First-principles data

At the HSE06 level, the (100) surface of MnAu3 (I4/mmm) (4.0 Å film) (remark: doubtful: it includes the strain energy of another functional's geometry) shows a surface formation energy of 1.06 J/m2.
At the r2SCAN level, a (102̄)-oriented surface of Na(H₃PO₄)(H₂PO₄) (P2₁/c, #14) (outermost layer H, subsurface H and O) shows a surface formation energy of 0.23 J/m2.
At the r2SCAN+rVV10 level, a (100)-oriented surface of B2 BaTe (outermost layer half a plane of Te, subsurface Ba) shows a surface formation energy of 0.69 J/m2.
According to r2SCAN, the (100) surface of DyCoIn5 (P4/mmm) (ending in half a plane of In over DyCoIn2) has a surface formation energy of 1.05 J/m2.